{"compound": "monoclinic Zn5AuTi4", "space_group": "C2/m", "method": "r²SCAN", "unit cell volume [Å³]": 309.4, "number of formula units Z": 2}
{"compound": "Ruddlesden-Popper Sr2SnO4", "space_group": "I4/mmm", "method": "HSE06", "unit-cell volume (Z = 2) [Å³]": 206.9}
{"compound": "NbFeB", "space_group": "Pmma", "method": "r²SCAN", "cell volume V [Å³]": 200.7, "number of formula units Z": 6}
{"compound": "rhombohedral SnSb2Te4", "space_group": "R-3m", "method": "HSE06+D3", "volume of the conventional unit cell (hexagonal axes, 21 atoms) [Å³]": 638.6}
{"compound": "orthorhombic VNbO4", "space_group": "Cmmm", "method": "PET-OMat-S (machine-learned potential)", "volume of the conventional unit cell (Z = 2) [Å³]": 139.5}
{"compound": "monoclinic NaNb3O8 (sodium triniobate)", "space_group": "C2/c", "method": "HSE06", "unit cell volume [Å³]": 586.0, "number of atoms in the cell": 48}
{"compound": "Sr3Al2P4", "space_group": "C2/c", "method": "r2SCAN+rVV10", "volume of the unit cell (36 atoms) [Å³]": 888.1}
{"compound": "chalcopyrite silver selenogallate", "method": "HSE06", "volume of the conventional unit cell [Å³]": 400.9, "number of formula units Z": 4, "volume per atom [Å³]": 25.05}
{"compound": "hexagonal NbZr2HfN4", "space_group": "P-6m2", "method": "vdW-DF-cx", "unit cell volume [Å³]": 91.16, "number of formula units Z": 1, "volume per atom [Å³]": 11.39}
{"compound": "monoclinic NiPtZr2", "space_group": "P2_1/m", "method": "MACE-MPA-0 (machine-learned potential)", "unit-cell volume [Å³]": 145.5, "number of atoms in the cell": 8}
{"compound": "cubic GaAlY6C2", "space_group": "Fm-3m", "method": "r2SCAN+rVV10", "volume of the unit cell (40 atoms) [Å³]": 918.4, "volume per atom [Å³]": 22.96}
{"compound": "BaPdIn2", "space_group": "Cmcm", "method": "r²SCAN", "unit cell volume (16 atoms) [Å³]": 452.7}
{"compound": "orthorhombic Al2Ga2InP5", "space_group": "Imm2", "method": "SevenNet-l3i5 (machine-learned potential)", "cell volume (20 atoms) [Å³]": 437.7}
{"compound": "orthorhombic AlB3As4", "space_group": "Imm2", "method": "rev-vdW-DF2", "unit-cell volume (Z = 4) [Å³]": 515.2, "volume per atom [Å³]": 16.10}
{"compound": "TaNb2CN2", "space_group": "P-3m1", "method": "TPSS", "unit-cell volume (6 atoms) [Å³]": 65.78}
{"compound": "orthorhombic ordered Ga0.25Al0.75Sb", "space_group": "I2_12_12_1", "method": "LDA", "unit cell volume [Å³]": 913.9, "number of atoms in the cell": 32, "volume per atom [Å³]": 28.56}
{"compound": "ScGaAlN3", "space_group": "Imm2", "method": "LDA", "volume of the unit cell [Å³]": 113.6, "number of formula units Z": 2}
{"compound": "monoclinic TaCoCa2O6", "space_group": "P2_1/c", "method": "PBE", "volume of the conventional unit cell (Z = 2) [Å³]": 225.6}
{"compound": "TaVFe", "space_group": "Imma", "method": "r²SCAN", "unit-cell volume (12 atoms) [Å³]": 163.5, "volume per atom [Å³]": 13.63}
{"compound": "B3AlN2P2", "space_group": "P3m1", "method": "r²SCAN", "unit-cell volume [Å³]": 81.24, "number of atoms in the cell": 8}
{"compound": "L12 AlZr3", "method": "PBEsol", "unit-cell volume [Å³]": 81.12, "number of atoms in the cell": 4, "volume per atom [Å³]": 20.28}
{"compound": "cubic MoW3", "space_group": "Pm-3n", "method": "r2SCAN+rVV10", "unit-cell volume [Å³]": 127.7, "number of formula units Z": 2}
{"compound": "monoclinic In3Ag7", "space_group": "C2/m", "method": "r²SCAN", "unit cell volume (Z = 2) [Å³]": 373.2}
{"compound": "tetragonal Au8FeMnSc2", "space_group": "I4/mmm", "method": "PET-OMat-S (machine-learned potential)", "unit cell volume [Å³]": 424.0, "number of atoms in the cell": 24, "volume per atom [Å³]": 17.67}